DFT results

r²SCAN+rVV10 run on trigonal AgInGa2Br8 (space group P-3, No. 147) finished: energy separation ΔE to the next valence band = 0.00 eV